Pd in Fm-3m by GGA-PBE → volume of the conventional unit cell (4 atoms) 61.21 Å³